First-principles data

Co<sub>2</sub>N [Pnnm] (+3.6% shear strain between [001] and [100]) was studied in PET-OMAD-S (machine-learned potential), where its strain energy E<sub>s</sub> equals 3.434 meV per atom and its σ<sub>shear</sub> equals 3.534 GPa.
In4GaP3As2 [Imm2] (+2% biaxial strain in the (001) plane, other dimensions held) was studied in PET-OMat-S (machine-learned potential), where its strain energy E<sub>s</sub> equals 7.850 meV per atom and its ⟨σ<sub>∥</sub>⟩ (tension positive) equals 2.288 GPa.
Within PET-OMAD-S+D3(BJ) (machine-learned potential), Tl<sub>4</sub>SnSe<sub>8</sub> [R3m] (-1.5% uniaxial strain along [0001]) is found to have a strain energy E<sub>s</sub> of 0.949 meV per atom and a uniaxial stress (tension positive) of -0.727 GPa.
IrNi<sub>5</sub> [Cmmm] (-0.75% biaxial strain in the (010) plane) was studied in SevenNet-l3i5 (machine-learned potential), where its strain energy E<sub>s</sub> equals 0.942 meV per atom and its ⟨σ<sub>∥</sub>⟩ (tension positive) equals -1.800 GPa.
Ru3Al2Si [Cmmm] (+4.5% biaxial strain in the (100) plane, other dimensions held) was studied in MACE-MPA-0 (machine-learned potential), where its strain energy E<sub>s</sub> equals 74.98 meV per atom and its ⟨σ<sub>∥</sub>⟩ (tension positive) equals 17.82 GPa.
PbGe<sub>8</sub>Si<sub>3</sub> [P3m1] (+2.25% shear strain between [1-100] and [11-20]) was studied in HISS (remark: doubtful: the k-mesh, or the interpolation on it, may be too coarse), where its strain energy E<sub>s</sub> equals 3.057 meV per atom and its σ<sub>shear</sub> equals 1.738 GPa.
Ga3Al2AsSb4 [Imm2] (+0.75% uniaxial strain along [010]) was studied in PET-OMat-S (machine-learned potential), where its strain energy E<sub>s</sub> equals 0.379 meV per atom and its uniaxial stress (tension positive) equals 0.562 GPa.
Within MS2, Li<sub>2</sub>TlAlSe<sub>4</sub> [I-4] (-3% biaxial strain in the (001) plane) is found to have a strain energy E<sub>s</sub> of 5.878 meV per atom and a ⟨σ<sub>∥</sub>⟩ (tension positive) of -1.277 GPa.
Within r²SCAN+D3(BJ), Hf<sub>2</sub>ZrSSe<sub>5</sub> [Cm] (+2% biaxial strain in the (001) plane) is found to have a strain energy E<sub>s</sub> of 8.794 meV per atom and a ⟨σ<sub>∥</sub>⟩ (tension positive) of 2.737 GPa.
low-pressure Mg<sub>3</sub>BN<sub>3</sub> (+1.5% biaxial strain in the (0001) plane, other dimensions held) was studied in MS1, where its strain energy E<sub>s</sub> equals 3.673 meV per atom and its ⟨σ<sub>∥</sub>⟩ (tension positive) equals 3.502 GPa.
Within PET-OMat-S (machine-learned potential), Mn<sub>3</sub>Co<sub>2</sub>Ni<sub>7</sub> [Pmmm] (-0.75% uniaxial strain along [100]) is found to have a strain energy E<sub>s</sub> of 0.226 meV per atom and a uniaxial stress (tension positive) of -0.834 GPa.
Within SevenNet-0+D3(BJ) (machine-learned potential), Sr<sub>4</sub>SbTe<sub>2</sub>Cl [I4/mmm] (+1.2% biaxial strain in the (100) plane) is found to have a strain energy E<sub>s</sub> of 2.254 meV per atom and a ⟨σ<sub>∥</sub>⟩ (tension positive) of 0.827 GPa.
SrAl2Te4 [I422] (-0.75% biaxial strain in the (001) plane) was studied in r²SCAN-L, where its strain energy E<sub>s</sub> equals 0.757 meV per atom and its ⟨σ<sub>∥</sub>⟩ (tension positive) equals -0.384 GPa.
Mg<sub>2</sub>SiS<sub>4</sub> [P-3m1] (-1% uniaxial strain along [11-20]) was studied in PET-OMat-S+D3(BJ) (machine-learned potential), where its strain energy E<sub>s</sub> equals 0.413 meV per atom and its uniaxial stress (tension positive) equals -0.690 GPa.
Within SevenNet-0 (machine-learned potential), scheelite-type LuVO<sub>4</sub> [I4<sub>1</sub>/a] (-1.2% biaxial strain in the (110) plane) is found to have a strain energy E<sub>s</sub> of 2.061 meV per atom and a ⟨σ<sub>∥</sub>⟩ (tension positive) of -2.350 GPa.
Within SG4, KTlI<sub>2</sub> [R3m] (+1.5% uniaxial strain along [11-20]) is found to have a strain energy E<sub>s</sub> of 0.269 meV per atom and a uniaxial stress (tension positive) of 0.137 GPa.